{"formula": "HfRhIrCu", "sg": "Pmmm", "xc": "r2SCAN meta-GGA", "energy above hull [meV/atom]": 25, "cohesive energy [eV/atom]": 6.37, "states at Fermi level [per eV per atom]": 0.90, "unenhanced Sommerfeld coefficient [mJ/(mol K²)]": 8.44, "density [g/cm³]": 15.15, "formation energy with spin-orbit coupling [eV/atom]": -0.665}
{"formula": "Pu", "sg": "P63/mmc", "xc": "r2SCAN meta-GGA", "energy above hull [meV/atom]": 55, "cohesive energy [eV/atom]": 3.21, "states at Fermi level [per eV per atom]": 2.16, "unenhanced Sommerfeld coefficient [mJ/(mol K²)]": 5.10, "density [g/cm³]": 15.97, "formation energy with spin-orbit coupling [eV/atom]": 0.047, "experiment": "Pu (P21/m): cohesive energy = 364.4 kJ/mol, or 3.777 eV per atom (standard enthalpy of atomisation), Sommerfeld coefficient = 17 mJ/(mol K²); Pu (monoclinic, P21/m): density = 19.86 g/cm³ (298 K)"}
{"formula": "Sr4IrAg", "sg": "C2/c", "xc": "r2SCAN meta-GGA", "energy above hull [meV/atom]": 42, "cohesive energy [eV/atom]": 3.06, "states at Fermi level [per eV per atom]": 0.56, "unenhanced Sommerfeld coefficient [mJ/(mol K²)]": 7.92, "density [g/cm³]": 5.14, "formation energy with spin-orbit coupling [eV/atom]": -0.185}
{"formula": "Gd2SnH2", "sg": "I4/mmm", "xc": "r2SCAN meta-GGA", "energy above hull [meV/atom]": 0.0, "cohesive energy [eV/atom]": 3.98, "states at Fermi level [per eV per atom]": 0.09, "unenhanced Sommerfeld coefficient [mJ/(mol K²)]": 1.05, "density [g/cm³]": 8.17, "formation energy with spin-orbit coupling [eV/atom]": -0.793}
{"formula": "La2Mg4CoIr", "sg": "Amm2", "xc": "r2SCAN meta-GGA", "energy above hull [meV/atom]": 67, "cohesive energy [eV/atom]": 3.57, "states at Fermi level [per eV per atom]": 0.53, "unenhanced Sommerfeld coefficient [mJ/(mol K²)]": 10.08, "density [g/cm³]": 5.63, "formation energy with spin-orbit coupling [eV/atom]": -0.248}
{"formula": "C15 YbFe2", "xc": "r2SCAN meta-GGA", "energy above hull [meV/atom]": 166, "cohesive energy [eV/atom]": 3.63, "states at Fermi level [per eV per atom]": 1.00, "unenhanced Sommerfeld coefficient [mJ/(mol K²)]": 7.05, "density [g/cm³]": 9.48, "formation energy with spin-orbit coupling [eV/atom]": 0.128}
{"formula": "Ni3Pt4Ga2", "sg": "C2/m", "xc": "r2SCAN meta-GGA", "energy above hull [meV/atom]": 52, "cohesive energy [eV/atom]": 5.07, "states at Fermi level [per eV per atom]": 0.72, "unenhanced Sommerfeld coefficient [mJ/(mol K²)]": 15.21, "density [g/cm³]": 15.03, "formation energy with spin-orbit coupling [eV/atom]": -0.350}
{"formula": "CaLaGa3", "sg": "Cmcm", "xc": "r2SCAN meta-GGA", "energy above hull [meV/atom]": 0.0, "cohesive energy [eV/atom]": 3.61, "states at Fermi level [per eV per atom]": 0.51, "unenhanced Sommerfeld coefficient [mJ/(mol K²)]": 6.00, "density [g/cm³]": 5.17}
{"formula": "Mn3O(PO4)3", "sg": "P21/m", "xc": "r2SCAN meta-GGA", "energy above hull [meV/atom]": 57, "cohesive energy [eV/atom]": 5.14, "states at Fermi level [per eV per atom]": 0.15, "unenhanced Sommerfeld coefficient [mJ/(mol K²)]": 6.8, "density [g/cm³]": 3.44}
{"formula": "Sc4RhAgAu2", "sg": "R-3m", "xc": "r2SCAN meta-GGA", "energy above hull [meV/atom]": 32, "cohesive energy [eV/atom]": 4.66, "states at Fermi level [per eV per atom]": 0.70, "unenhanced Sommerfeld coefficient [mJ/(mol K²)]": 13.28, "density [g/cm³]": 8.67, "formation energy with spin-orbit coupling [eV/atom]": -0.771}
{"formula": "SrRhBi", "sg": "P21/c", "xc": "r²SCAN+rVV10", "energy above hull [meV/atom]": 62, "cohesive energy [eV/atom]": 4.06, "states at Fermi level [per eV per atom]": 0.25, "unenhanced Sommerfeld coefficient [mJ/(mol K²)]": 1.77, "density [g/cm³]": 8.15, "formation energy with spin-orbit coupling [eV/atom]": -0.592}
{"formula": "Ag2AsO4", "sg": "Fddd", "xc": "r2SCAN meta-GGA", "energy above hull [meV/atom]": 0.0, "cohesive energy [eV/atom]": 3.64, "states at Fermi level [per eV per atom]": 0.26, "unenhanced Sommerfeld coefficient [mJ/(mol K²)]": 4.27, "density [g/cm³]": 6.22}
{"formula": "Ti2VSb", "sg": "P42/mmc", "xc": "r2SCAN meta-GGA", "energy above hull [meV/atom]": 34, "cohesive energy [eV/atom]": 4.53, "states at Fermi level [per eV per atom]": 1.07, "unenhanced Sommerfeld coefficient [mJ/(mol K²)]": 10.12, "density [g/cm³]": 6.57, "formation energy with spin-orbit coupling [eV/atom]": -0.378}
{"formula": "Au2GeP2", "sg": "C2/m", "xc": "r2SCAN meta-GGA", "energy above hull [meV/atom]": 71, "cohesive energy [eV/atom]": 3.60, "states at Fermi level [per eV per atom]": 0.31, "unenhanced Sommerfeld coefficient [mJ/(mol K²)]": 3.60, "density [g/cm³]": 9.05, "formation energy with spin-orbit coupling [eV/atom]": -0.106}
{"formula": "Pa2CmO6", "sg": "P-3m1", "xc": "r2SCAN meta-GGA", "energy above hull [meV/atom]": 6, "cohesive energy [eV/atom]": 7.60, "states at Fermi level [per eV per atom]": 0.32, "unenhanced Sommerfeld coefficient [×10⁻⁴ k_B/K per atom]": 0.90, "density [g/cm³]": 10.85, "net moment [μB per formula unit]": 1}
{"formula": "Fe2Ir3Zn", "sg": "P4/mmm", "xc": "r2SCAN meta-GGA", "energy above hull [meV/atom]": 20, "cohesive energy [eV/atom]": 5.57, "states at Fermi level [per eV per atom]": 0.34, "unenhanced Sommerfeld coefficient [mJ/(mol K²)]": 4.80, "density [g/cm³]": 15.35, "formation energy with spin-orbit coupling [eV/atom]": -0.193}
{"formula": "CaGa5", "sg": "Immm", "xc": "r2SCAN meta-GGA", "energy above hull [meV/atom]": 95, "cohesive energy [eV/atom]": 2.97, "states at Fermi level [per eV per atom]": 0.29, "unenhanced Sommerfeld coefficient [mJ/(mol K²)]": 4.14, "density [g/cm³]": 5.43}
{"formula": "ErSi2", "sg": "Cmcm", "xc": "r2SCAN meta-GGA", "energy above hull [meV/atom]": 111, "states at Fermi level [per eV per atom]": 0.41, "unenhanced Sommerfeld coefficient [mJ/(mol K²)]": 2.88, "density [g/cm³]": 6.35, "experiment": "ErSi2 (P6/mmm): density = 7.31 g/cm³ (X-ray density)"}
{"formula": "ZrRh4Zn2Sn", "sg": "P4/mmm", "xc": "r2SCAN meta-GGA", "energy above hull [meV/atom]": 0.0, "cohesive energy [eV/atom]": 4.92, "states at Fermi level [per eV per atom]": 0.19, "unenhanced Sommerfeld coefficient [mJ/(mol K²)]": 3.60, "density [g/cm³]": 10.33, "formation energy with spin-orbit coupling [eV/atom]": -0.708}
{"formula": "La3PdIn11", "sg": "P4/mmm", "xc": "r2SCAN meta-GGA", "energy above hull [meV/atom]": 1, "cohesive energy [eV/atom]": 3.40, "states at Fermi level [per eV per atom]": 0.44, "unenhanced Sommerfeld coefficient [mJ/(mol K²)]": 15.6, "density [g/cm³]": 7.62}
{"formula": "Gd6Co2Ga", "sg": "Immm", "xc": "r2SCAN meta-GGA", "energy above hull [meV/atom]": 9, "cohesive energy [eV/atom]": 4.24, "states at Fermi level [per eV per atom]": 0.55, "unenhanced Sommerfeld coefficient [mJ/(mol K²)]": 11.70, "density [g/cm³]": 8.22}
{"formula": "ZrIn2Ga", "sg": "I4/mmm", "xc": "r2SCAN meta-GGA", "energy above hull [meV/atom]": 13, "cohesive energy [eV/atom]": 3.73, "states at Fermi level [per eV per atom]": 0.27, "unenhanced Sommerfeld coefficient [mJ/(mol K²)]": 2.60, "density [g/cm³]": 7.86}
{"formula": "LaMg4Cu2", "sg": "P42/mnm", "xc": "r2SCAN meta-GGA", "energy above hull [meV/atom]": 28, "cohesive energy [eV/atom]": 2.77, "states at Fermi level [per eV per atom]": 0.47, "unenhanced Sommerfeld coefficient [mJ/(mol K²)]": 7.70, "density [g/cm³]": 4.09}
{"formula": "tetragonal Mn2B", "xc": "r2SCAN meta-GGA", "energy above hull [meV/atom]": 40, "cohesive energy [eV/atom]": 4.49, "states at Fermi level [per eV per atom]": 0.30, "unenhanced Sommerfeld coefficient [mJ/(mol K²)]": 2.13, "density [g/cm³]": 7.30, "experiment": "density = 7.2 g/cm³ (CuAl2 type, directly measured, not X-ray, direct density measurement); Mn2B (phase not stated): Sommerfeld coefficient = 13.761 mJ/(mol K²)"}
{"formula": "Ba2NbS4", "sg": "I4/mmm", "xc": "r²SCAN+rVV10", "energy above hull [meV/atom]": 15, "cohesive energy [eV/atom]": 5.31, "states at Fermi level [per eV per atom]": 0.29, "unenhanced Sommerfeld coefficient [mJ/(mol K²)]": 4.76, "density [g/cm³]": 4.53}
{"formula": "CuMnTe2", "sg": "P-4m2", "xc": "r²SCAN+rVV10", "energy above hull [meV/atom]": 71, "cohesive energy [eV/atom]": 3.41, "states at Fermi level [per eV per atom]": 0.38, "unenhanced Sommerfeld coefficient [mJ/(mol K²)]": 3.60, "density [g/cm³]": 5.69, "formation energy with spin-orbit coupling [eV/atom]": -0.254}
{"formula": "Yb3Co", "sg": "Pnma", "xc": "r2SCAN meta-GGA", "energy above hull [meV/atom]": 84, "cohesive energy [eV/atom]": 2.65, "states at Fermi level [per eV per atom]": 1.52, "unenhanced Sommerfeld coefficient [mJ/(mol K²)]": 14.36, "density [g/cm³]": 9.25, "formation energy with spin-orbit coupling [eV/atom]": 0.012}
{"formula": "Sr2Co2O5", "sg": "Ima2", "xc": "r²SCAN+U", "energy above hull [meV/atom]": 28, "states at Fermi level [per eV per atom]": 0.31, "unenhanced Sommerfeld coefficient [mJ/(mol K²)]": 6.66, "density [g/cm³]": 5.24}
{"formula": "Nb4VMo5", "sg": "P4/mmm", "xc": "r2SCAN meta-GGA", "energy above hull [meV/atom]": 20, "cohesive energy [eV/atom]": 5.97, "states at Fermi level [per eV per atom]": 0.58, "unenhanced Sommerfeld coefficient [mJ/(mol K²)]": 13.8, "density [g/cm³]": 9.25}
{"formula": "TiCoRhPt", "sg": "Pmmm", "xc": "r2SCAN meta-GGA", "energy above hull [meV/atom]": 0.0, "cohesive energy [eV/atom]": 5.81, "states at Fermi level [per eV per atom]": 0.42, "unenhanced Sommerfeld coefficient [mJ/(mol K²)]": 3.92, "density [g/cm³]": 12.21, "formation energy with spin-orbit coupling [eV/atom]": -0.677}
{"formula": "PtAu", "sg": "P-3m1", "xc": "r2SCAN meta-GGA", "energy above hull [meV/atom]": 53, "cohesive energy [eV/atom]": 4.50, "states at Fermi level [per eV per atom]": 0.79, "unenhanced Sommerfeld coefficient [mJ/(mol K²)]": 3.72, "density [g/cm³]": 19.85, "formation energy with spin-orbit coupling [eV/atom]": 0.044}
{"formula": "Pd2AuGa4", "sg": "C2/m", "xc": "r2SCAN meta-GGA", "energy above hull [meV/atom]": 71, "cohesive energy [eV/atom]": 3.68, "states at Fermi level [per eV per atom]": 0.32, "unenhanced Sommerfeld coefficient [mJ/(mol K²)]": 5.32, "density [g/cm³]": 9.46, "formation energy with spin-orbit coupling [eV/atom]": -0.404}